LiAg4H5 (space group I4/m) by HSE06 -> formation energy 0.14 eV/atom
amorphous Al2O3 on Ge(001) by r²SCAN with dielectric-dependent hybrid r²SCAN band edges (remark: a learned potential made the glass; doubtful; this method failed its lab check) -> hole barrier 3.50 eV
MgO5Sn2 (space group Cmcm), electrons in the conduction band by HSE06 + spin-orbit coupling -> Seebeck coefficient at 600 K (doping 1e+18 per cm³) -430 μV/K, Seebeck coefficient at 600 K (doping 1e+19 per cm³) -238 μV/K, Seebeck coefficient at 600 K (doping 1e+20 per cm³) -83 μV/K
CrIr2W (space group Pmm2) by r2SCAN (remark: metallic, and in good metals electrons carry most of the heat) -> bulk over shear modulus 1.80, longitudinal sound speed 5.34 km/s, transverse sound speed 3.02 km/s, mean sound speed 3.35 km/s, Debye temperature 411 K, minimum lattice thermal conductivity 1.1 W/(m K)
C18H24N4O8S2 (space group P-1) by r²SCAN+rVV10 -> field gradient Vzz (S) 1.33 ×10²¹ V/m², field gradient's asymmetry (S) 0.17, quadrupole coupling size (S) 2.23 MHz, highest NQR line (S) 1.12 MHz
Ag2Br2CsI (space group P2_1/m) by r²SCAN + spin-orbit coupling -> valence spin splitting 0.00 meV, valence spin splitting coefficient α 0.00 eV Å, conduction spin splitting 0.00 meV, conduction spin splitting coefficient α 0.00 eV Å
SeSi2Te3Y6 (space group C2/m) by r²SCAN+rVV10 -> electrons per atom (filled shells, Te 5p) 4.6, band centre from the Fermi level (filled shells, Te 5p) -3.98 eV, electrons per atom (filled shells, Se 4p) 4.6, band centre from the Fermi level (filled shells, Se 4p) -4.88 eV
In4SnTe7 (space group Pmn2_1) by r²SCAN+rVV10 -> energy above hull 37 meV/atom, cohesive energy 2.99 eV/atom, density 5.40 g/cm³, formation energy with spin-orbit coupling -0.355 eV/atom
P-3m1 Ni2In3(10-10) on P4/nmm BiOCl(001) by r²SCAN+rVV10 with HSE06 band edges (remark: this method failed a lab check: a barrier's change between two metals on one substrate) -> electron barrier -0.330 eV, hole barrier 3.69 eV
CoF2(110) [P4_2/mnm] covered by NiSi(001) [Pnma] by r²SCAN+rVV10 -> shortest distance across 1.70 Å, interface dipole -0.62 eV
Br7Na3Pu (space group Cm) by HSE06 -> calculated least direct gap 1.61 eV
RbCuMnTe2 (space group I-4m2), at 300 K by r²SCAN+rVV10 -> lattice thermal conductivity (a) 1.4 W/(m K), lattice thermal conductivity (b) 1.4 W/(m K), lattice thermal conductivity (c) 0.70 W/(m K)
C2H6N10S2 (space group P-1) by r²SCAN+D3(BJ)-ATM -> volume 10.5 Å³/atom
γ-Ge3N4 (space group Fd-3m), Sb atom occupying a Ge lattice site, Wyckoff 16d, x = 0.5, y = 0.5, z = 0.5 by HSE06 -> transition level above valence band (+1/0) 3.41 eV, transition level below conduction band (+1/0) 0.03 eV
AgNiO4Pd (space group Imma) by r²SCAN+U -> nearest neighbours (Ni–O) 1.95 Å, nearest neighbours (Pd–O) 2.02 Å, nearest neighbours (Ag–O) 2.16 Å
CdGaPS (space group R3m) by derived from AMSET without the carriers' screening of phonons (r²SCAN's bands fitted to HSE06's, with spin-orbit coupling), and from the phonons' Boltzmann equation (r²SCAN+rVV10) -> peak figure of merit with electrons at 900 K for the lattice scaled from 300 K 0.129
C12H10CoN6O6 (space group P2_1/c) by r²SCAN+rVV10 shifted to the HSE06 gap -> refractive index at 589 nm (along b) 1.62, refractive index at 589 nm (at 25° from a) 1.69, refractive index at 589 nm (at 15° from c) 1.87
C19H16N4S (space group P-1) by r²SCAN+rVV10 shifted to the HSE06 gap -> calculated onset above band gap 0.01 eV, onset of direct absorption at 10 per μm 2.32 eV, direct absorption at 589 nm 0.00 per μm, efficiency of an ideal solar cell 0.5 μm thick by direct absorption 15.3 %
BaSn2AsN (space group P21/c) by r2SCAN -> magnetic moment 0.00 μB/atom
amorphous Ti53Zr47 by r2SCAN (remark: a learned potential made the glass; some cells are partly ordered; this method failed its lab check) -> total thermal conductivity (100 K) 2.01 W/(m K), total thermal conductivity (150 K) 2.83 W/(m K), total thermal conductivity (200 K) 3.61 W/(m K), total thermal conductivity (250 K) 4.38 W/(m K), total thermal conductivity (400 K) 6.70 W/(m K), total thermal conductivity (500 K) 8.27 W/(m K)
GeO8SiSn2 (space group C2/m) by PBEsol -> hole mass (harmonic mean over directions) 1.364 m_e, shear modulus (Hill average) 116.3 GPa, Young's modulus (Hill average) 297.7 GPa, Poisson's ratio (Hill average) 0.279, longitudinal speed of sound in a polycrystal 7.804 km/s
GaGeMn2 (space group I4/mmm) by r2SCAN -> formation energy -0.13 eV/atom
Pd2Si2Tm (space group I4/mmm) by r2SCAN -> percent change of axes for 1 percent of volume (a) 0.43, percent change of axes for 1 percent of volume (c) 0.14
Bi2FeHf2Ni (space group I-42d) by r2SCAN -> shear modulus 69.1 GPa, Young's modulus 176 GPa, Poisson ratio 0.28, density 12.5 g/cm³, hydrostatic bulk modulus 131 GPa, universal anisotropy index 0.23